Computed values

Calculations on V2MnIn5 (P4/mbm) with DFT (r2SCAN) yield a site magnetic moment (max.) of 3.78 μ_B, a saturation magnetisation μ_0M_s of 0.00 T, a spin polarization ratio at the Fermi energy (absolute value) of 0.00 % and an energy of the lowest non-ferromagnetic order relative to the ferromagnetic state of -157.5 meV per magnetic atom.